Calculated properties

W2Al2S3O5 (#1)
functional: PBEsol
volume of the unit cell: 156.7 Å³
number of formula units Z: 1

CsAgHfTe2Se (#11)
functional: r²SCAN+rVV10
volume of the unit cell: 374.5 Å³
number of atoms in the cell: 12

NiAu4S3 (#5)
functional: r²SCAN+rVV10
unit cell volume (Z = 2): 321.1 Å³

Ruddlesden–Popper Sr4Ru3O10 (#64)
functional: r²SCAN
cell volume V (68 atoms): 871.1 Å³

Sr2CoAlO5 (#9)
functional: r²SCAN
unit cell volume (36 atoms): 470.5 Å³

Nd2CuSnO6 (#11)
functional: r²SCAN
unit cell volume (Z = 4): 506.8 Å³

NbP (P-6m2)
functional: PBE
unit cell volume (Z = 1): 32.15 Å³

In2GaBP4 (#121)
functional: PBEsol0
volume of the conventional unit cell (16 atoms): 314.7 Å³

TaAlSi (Fdd2)
functional: PBEsol
conventional cell volume: 365.4 Å³
number of formula units Z: 8

delafossite AgScO2
functional: HSE06
volume of the conventional unit cell (hexagonal axes): 166.2 Å³
number of formula units Z: 3
volume per atom: 13.85 Å³

CH3Cl3Sn (#62)
functional: r²SCAN+D3(BJ)
unit cell volume (Z = 4): 623.2 Å³

TlCuTiN2 (#115)
functional: PET-MAD-S 1.6 (machine-learned potential)
unit cell volume: 82.25 Å³
number of atoms in the cell: 5

TaB (#63)
functional: r²SCAN
unit-cell volume: 89.84 Å³
number of atoms in the cell: 8

SnCuO2 (P4mm)
functional: LDA
remark: doubtful: it relaxed to a cell whose proportions differ from the given one's by over 8%
unit-cell volume: 54.16 Å³
number of formula units Z: 1

Fe4Co3Mn (#65)
functional: r²SCAN
unit cell volume (Z = 2): 186.5 Å³

Na4MgW3O12 (#9)
functional: r²SCAN+rVV10
cell volume V: 1104 Å³
number of formula units Z: 4